Sc11Ir4In9 [Cmmm, No. 65]; DFT (r2SCAN); E_above_hull 2 meV atom⁻¹; cohesion energy 4.69 eV atom⁻¹; N(EF) 0.45 per eV per atom; unenhanced Sommerfeld coefficient γ 25.7 mJ/(mol K²); theoretical density 7.68 g/cm³; DFT+SOC formation energy -0.756 eV atom⁻¹
Cs3LiMn2Br9 [P-3m1]; r²SCAN+U+rVV10; E_above_hull 19 meV atom⁻¹; N(EF) 0.14 per eV per atom; unenhanced Sommerfeld coefficient γ 5.0 mJ/(mol K²); theoretical density 4.53 g/cm³
CoRh5 [Pmmm]; DFT (r2SCAN); E_above_hull 40 meV atom⁻¹; cohesion energy 5.29 eV atom⁻¹; N(EF) 1.28 per eV per atom; unenhanced Sommerfeld coefficient γ 18.12 mJ/(mol K²); theoretical density 11.88 g/cm³
Nb3PdCu [I4mm, No. 107]; DFT (r2SCAN); E_above_hull 17 meV atom⁻¹; cohesion energy 5.60 eV atom⁻¹; N(EF) 0.62 per eV per atom; unenhanced Sommerfeld coefficient γ 7.30 mJ/(mol K²); theoretical density 9.20 g/cm³
Y2CuN [Cmcm, No. 63]; DFT (r2SCAN); E_above_hull 112 meV atom⁻¹; cohesion energy 5.22 eV atom⁻¹; N(EF) 0.44 per eV per atom; unenhanced Sommerfeld coefficient γ 4.12 mJ/(mol K²); theoretical density 5.91 g/cm³
La2VIr3Ge4 [P-4m2, No. 115]; DFT (r2SCAN); E_above_hull 66 meV atom⁻¹; cohesion energy 5.72 eV atom⁻¹; N(EF) 0.60 per eV per atom; unenhanced Sommerfeld coefficient γ 14.2 mJ/(mol K²); theoretical density 10.41 g/cm³; DFT+SOC formation energy -0.772 eV atom⁻¹
Y2FeIr4P3 [P-4m2, No. 115]; DFT (r2SCAN); E_above_hull 35 meV atom⁻¹; cohesion energy 6.17 eV atom⁻¹; N(EF) 0.21 per eV per atom; unenhanced Sommerfeld coefficient γ 4.9 mJ/(mol K²); theoretical density 11.33 g/cm³; DFT+SOC formation energy -1.001 eV atom⁻¹
YAlSi [I4_1md, No. 109]; DFT (r2SCAN); E_above_hull 0.0 meV atom⁻¹; cohesion energy 4.80 eV atom⁻¹; N(EF) 0.07 per eV per atom; unenhanced Sommerfeld coefficient γ 0.48 mJ/(mol K²); theoretical density 3.93 g/cm³
BaPt2B [Ima2, No. 46]; DFT (r2SCAN); E_above_hull 0.0 meV atom⁻¹; cohesion energy 5.64 eV atom⁻¹; N(EF) 0.45 per eV per atom; unenhanced Sommerfeld coefficient γ 4.28 mJ/(mol K²); theoretical density 10.64 g/cm³; DFT+SOC formation energy -0.718 eV atom⁻¹
Mg3Mo2Al18 [Fd-3m, No. 227]; DFT (r2SCAN); E_above_hull 0.0 meV atom⁻¹; cohesion energy 3.68 eV atom⁻¹; N(EF) 0.28 per eV per atom; unenhanced Sommerfeld coefficient γ 15.4 mJ/(mol K²); theoretical density 3.23 g/cm³
MnIr2Al8 [Immm]; DFT (r2SCAN); E_above_hull 29 meV atom⁻¹; cohesion energy 4.78 eV atom⁻¹; N(EF) 0.15 per eV per atom; unenhanced Sommerfeld coefficient γ 3.8 mJ/(mol K²); theoretical density 6.66 g/cm³; DFT+SOC formation energy -0.575 eV atom⁻¹
Y2RuIn [P4/mmm]; DFT (r2SCAN); E_above_hull 0.0 meV atom⁻¹; cohesion energy 4.76 eV atom⁻¹; N(EF) 0.40 per eV per atom; unenhanced Sommerfeld coefficient γ 3.76 mJ/(mol K²); theoretical density 7.05 g/cm³
La3Rh4Sb4 [Immm, No. 71]; DFT (r2SCAN); E_above_hull 13 meV atom⁻¹; cohesion energy 4.99 eV atom⁻¹; N(EF) 0.45 per eV per atom; unenhanced Sommerfeld coefficient γ 11.7 mJ/(mol K²); theoretical density 8.43 g/cm³; DFT+SOC formation energy -1.014 eV atom⁻¹
W3CrB4 [Imm2, No. 44]; DFT (r2SCAN); E_above_hull 0.0 meV atom⁻¹; cohesion energy 6.92 eV atom⁻¹; N(EF) 0.29 per eV per atom; unenhanced Sommerfeld coefficient γ 5.52 mJ/(mol K²); theoretical density 13.47 g/cm³; DFT+SOC formation energy -0.382 eV atom⁻¹
Hg12SnF7 [P1, No. 1]; r²SCAN+rVV10; E_above_hull 69 meV atom⁻¹; cohesion energy 1.98 eV atom⁻¹; N(EF) 0.09 per eV per atom; unenhanced Sommerfeld coefficient γ 4.4 mJ/(mol K²); theoretical density 10.34 g/cm³; DFT+SOC formation energy -1.034 eV atom⁻¹
TiTaNi6 [P-6m2]; DFT (r2SCAN); E_above_hull 11 meV atom⁻¹; cohesion energy 5.46 eV atom⁻¹; N(EF) 0.43 per eV per atom; unenhanced Sommerfeld coefficient γ 8.08 mJ/(mol K²); theoretical density 10.3 g/cm³; DFT+SOC formation energy -0.394 eV atom⁻¹
Sc2MgPd [P4/mmm]; DFT (r2SCAN); E_above_hull 31 meV atom⁻¹; cohesion energy 3.94 eV atom⁻¹; N(EF) 0.59 per eV per atom; unenhanced Sommerfeld coefficient γ 5.56 mJ/(mol K²); theoretical density 4.47 g/cm³
Y2ZnGa5 [I4mm]; DFT (r2SCAN); E_above_hull 89 meV atom⁻¹; cohesion energy 3.50 eV atom⁻¹; N(EF) 0.29 per eV per atom; unenhanced Sommerfeld coefficient γ 5.36 mJ/(mol K²); theoretical density 6.48 g/cm³
Pt2AuGe4 [R-3m, No. 166]; DFT (r2SCAN); E_above_hull 61 meV atom⁻¹; cohesion energy 4.56 eV atom⁻¹; N(EF) 0.32 per eV per atom; unenhanced Sommerfeld coefficient γ 5.32 mJ/(mol K²); theoretical density 11.31 g/cm³; DFT+SOC formation energy -0.223 eV atom⁻¹
PuBr2 [P6_3mc, No. 186]; r²SCAN+rVV10; E_above_hull 38 meV atom⁻¹; cohesion energy 4.00 eV atom⁻¹; N(EF) 0.40 per eV per atom; unenhanced Sommerfeld coefficient γ 2.85 mJ/(mol K²); theoretical density 7.32 g/cm³; DFT+SOC formation energy -1.721 eV atom⁻¹
UOs2 [P6_3/mmc, No. 194]; DFT (r2SCAN); E_above_hull 27 meV atom⁻¹; cohesion energy 7.39 eV atom⁻¹; N(EF) 1.13 per eV per atom; unenhanced Sommerfeld coefficient γ 8.01 mJ/(mol K²); theoretical density 19.35 g/cm³; DFT+SOC formation energy -0.235 eV atom⁻¹; vs measured: UOs2 (MgCu2 type (C15), Fd-3m): density = 19.42 g/cm³ (297 K, X-ray powder diffraction)
YMg2In [F-43m]; DFT (r2SCAN); E_above_hull 114 meV atom⁻¹; cohesion energy 2.76 eV atom⁻¹; N(EF) 0.27 per eV per atom; unenhanced Sommerfeld coefficient γ 2.56 mJ/(mol K²); theoretical density 4.37 g/cm³
Hf3MnPt12 [P4/mmm, No. 123]; DFT (r2SCAN); E_above_hull 0.0 meV atom⁻¹; cohesion energy 6.66 eV atom⁻¹; N(EF) 0.43 per eV per atom; unenhanced Sommerfeld coefficient γ 16.0 mJ/(mol K²); theoretical density 19.23 g/cm³; DFT+SOC formation energy -0.974 eV atom⁻¹
Mn3O5F [P2/m, No. 10]; r²SCAN+U; E_above_hull 38 meV atom⁻¹; N(EF) 0.16 per eV per atom; unenhanced Sommerfeld coefficient γ 3.51 mJ/(mol K²); theoretical density 4.95 g/cm³
ZrMo2Al4 [I4/mmm, No. 139]; DFT (r2SCAN); E_above_hull 35 meV atom⁻¹; cohesion energy 4.88 eV atom⁻¹; N(EF) 0.46 per eV per atom; unenhanced Sommerfeld coefficient γ 7.63 mJ/(mol K²); theoretical density 5.66 g/cm³
Au6AlGe [I4/mmm, No. 139]; DFT (r2SCAN); E_above_hull 92 meV atom⁻¹; cohesion energy 3.54 eV atom⁻¹; N(EF) 0.29 per eV per atom; unenhanced Sommerfeld coefficient γ 5.52 mJ/(mol K²); theoretical density 15.16 g/cm³; DFT+SOC formation energy -0.046 eV atom⁻¹
RbAc2IrO6(O2) [P2/m, No. 10]; DFT (r2SCAN); E_above_hull 70 meV atom⁻¹; cohesion energy 5.16 eV atom⁻¹; N(EF) 0.32 per eV per atom; unenhanced Sommerfeld coefficient γ 8.9 mJ/(mol K²); theoretical density 8.04 g/cm³; DFT+SOC formation energy -2.030 eV atom⁻¹
Ti4RhZn [P4/mmm]; DFT (r2SCAN); E_above_hull 0.0 meV atom⁻¹; cohesion energy 4.70 eV atom⁻¹; N(EF) 0.63 per eV per atom; unenhanced Sommerfeld coefficient γ 8.88 mJ/(mol K²); theoretical density 6.36 g/cm³
Sc4IrZn3 [P4/mmm, No. 123]; DFT (r2SCAN); E_above_hull 1 meV atom⁻¹; cohesion energy 4.07 eV atom⁻¹; N(EF) 0.65 per eV per atom; unenhanced Sommerfeld coefficient γ 12.24 mJ/(mol K²); theoretical density 6.60 g/cm³; DFT+SOC formation energy -0.607 eV atom⁻¹
Zr3Pd4Bi4 [Pm, No. 6]; DFT (r2SCAN); E_above_hull 110 meV atom⁻¹; cohesion energy 4.36 eV atom⁻¹; N(EF) 0.30 per eV per atom; unenhanced Sommerfeld coefficient γ 7.9 mJ/(mol K²); theoretical density 10.21 g/cm³; DFT+SOC formation energy -0.449 eV atom⁻¹
Zr3Rh2PtZn3 [P-62m, No. 189]; DFT (r2SCAN); E_above_hull 44 meV atom⁻¹; cohesion energy 4.98 eV atom⁻¹; N(EF) 0.70 per eV per atom; unenhanced Sommerfeld coefficient γ 14.85 mJ/(mol K²); theoretical density 9.47 g/cm³; DFT+SOC formation energy -0.746 eV atom⁻¹
Nb5VSb2 [P-4m2, No. 115]; DFT (r2SCAN); E_above_hull 31 meV atom⁻¹; cohesion energy 5.56 eV atom⁻¹; N(EF) 0.37 per eV per atom; unenhanced Sommerfeld coefficient γ 6.96 mJ/(mol K²); theoretical density 8.82 g/cm³; DFT+SOC formation energy -0.318 eV atom⁻¹